Simulation summary

CsNa3Li12Ge4O16 (I4/m), holes by r2SCAN+SOC -> thermopower at 600 K for a doping level of 1e+18 cm⁻³ 761 uV/K, thermopower at 600 K for a doping level of 1e+19 cm⁻³ 562 uV/K, thermopower at 600 K for a doping level of 1e+20 cm⁻³ 364 uV/K, thermopower at 600 K for a doping level of 1e+21 cm⁻³ 171 uV/K
ScIrGe (scandium iridium germanide) (#62), free carriers (electrons) by r2SCAN+SOC (remark: The undoped crystal's own electrons and holes change the coefficient by 10 μV/K or more up to 10²¹ per cm³ at 300 K, up to 10²¹ at 600 K and up to 10²¹ at 900 K, and the second set's often at heavier doping and lower temperature too. Those values hang on the overlap, and on giving electrons and holes the same relaxation time. HSE06 gives these bands no gap) -> thermopower at 600 K for a doping level of 1e+18 cm⁻³ -4 uV/K, thermopower at 600 K for a doping level of 1e+19 cm⁻³ -4 uV/K, thermopower at 600 K for a doping level of 1e+20 cm⁻³ -5 uV/K, thermopower at 600 K for a doping level of 1e+21 cm⁻³ -18 uV/K